- monoclinic YLi5O4 (P2/m, no. 10): r2SCAN meta-GGA unit cell volume 97.20 Å³, number of atoms in the cell 10, volume per atom 9.720 Å³
- tetragonal silver(II) sulfate (AgSO4) (I-4, no. 82): r2SCAN+rVV10 cell volume 154.3 Å³, number of atoms in the cell 12